crystal, space group, theory, volume of the conventional unit cell (48 atoms) [Å³]
La4Au2Zn3Ag3, Fmm2, r²SCAN+D3(BJ)-ATM, 1123